V2Ru3Zn in P4/mmm, No. 123; r2SCAN; electron spin polarisation at ε_F: 22 %